Computed values

According to r2SCAN, dipotassium trithionate (K₂S₃O₆) (space group Pnma) has a volume of the conventional unit cell of 768.7 Å³ and a number of atoms in the cell of 44. At the BEEF-vdW level, BaZnGa₂Mg (space group I-4m2) shows a cell volume V (Z = 2) of 247.7 Å³. At the HSE12s level, Nb₆Ga₂C (space group P4/mmm) shows a unit-cell volume of 144.0 Å³ and a number of formula units Z of 1. At the r2SCAN+rVV10 level, K2SmHoTe4 (space group P2/m) shows a conventional cell volume of 282.1 Å³ and a number of formula units Z of 1. At the LDA level, Ge2C (space group P-3m1) shows a cell volume V of 100.4 Å³ and a number of atoms in the cell of 6. At the BLYP level, BaSr₂S₃ (space group Immm) shows a volume of the unit cell of 392.8 Å³ and a number of formula units Z of 2. At the r2SCAN+D3(BJ) level, Au₂AgZn (space group P4/mmm) shows a unit cell volume of 64.69 Å³ and a number of atoms in the cell of 4. At the GFN1-xTB (tight binding) level, CdZnGa₄O₈ (space group F-43m) shows a volume of the conventional unit cell of 665.6 Å³ and a number of formula units Z of 4. At the MACE-MPA-0 (machine-learned potential) level, CoNiGe4 (space group P4/nmm) shows a unit cell volume of 186.8 Å³, a number of formula units Z of 2 and a volume per atom of 15.57 Å³. According to r2SCAN+SOC, La₂ZnSi (space group Pmc2₁) has a volume of the conventional unit cell (8 atoms) of 213.1 Å³ and a volume per atom of 26.64 Å³. According to r2SCAN+rVV10, Ba₃Sr₃Ag₄Te₁₄ (space group P6₃/m) has a unit-cell volume of 1608 Å³ and a number of formula units Z of 2. According to r2SCAN, half-Heusler ZrCoAs has a conventional cell volume of 195.7 Å³, a number of formula units Z of 4 and a volume per atom of 16.30 Å³. At the r2SCAN level, TaCoPd (space group Cmcm) shows a unit cell volume (Z = 4) of 171.8 Å³. According to Stillinger-Weber (force field), Cd₄ZnS₅ (space group I-4m2) has a unit cell volume (20 atoms) of 474.2 Å³ and a volume per atom of 23.71 Å³. According to PBEsol, Cs2TiF6 (space group P-3m1) has a unit cell volume of 163.0 Å³, a number of atoms in the cell of 9 and a volume per atom of 18.11 Å³. At the PBE level, Mn2NiHgAl4 (space group Pmmm) shows a cell volume of 114.8 Å³, a number of atoms in the cell of 8 and a volume per atom of 14.35 Å³.